Computed values

r2SCAN+rVV10 gives tetragonal CoSn<sub>2</sub>(110) grown on tetragonal HgCdTe<sub>2</sub>(001) [zincblende (100)] (remark: this method failed a lab check: work of separation) an ideal work of separation of 0.70 J/m2.
DFT-r2SCAN predicts that cubic HfIrRuTi (space group F-43m) has a volume-normalized absorption cross section of a small nanosphere in water (400–700 nm) of 9.3 μm²/μm³ and a volume-normalized absorption cross section of a small nanosphere in water (700–1350 nm) of 6.8 μm²/μm³.
DFT-r2SCAN gives Ag2Rh3O8 (space group C2/m) a plasma energy ħω_p of 1.18 eV, an rms Fermi velocity ⟨v_F²⟩^(1/2) of 1.12 ×10⁵ m/s, a product of resistivity and mean free path of 43.5 ×10⁻¹⁶ Ω m², a plasma frequency along the direction where it is lowest of 1.05 eV, a max. plasma freq. of 1.33 eV and a resistivity–mean free path product along the best axis of 36.7 ×10⁻¹⁶ Ω m².
DFT-r2SCAN predicts that tetragonal BaGa<sub>3</sub>Mg (space group I-4m2) has a volume-normalized absorption cross section of a small nanosphere in water (400–700 nm) of 13 μm²/μm³ and a volume-normalized absorption cross section of a small nanosphere in water (700–1350 nm) of 5.5 μm²/μm³.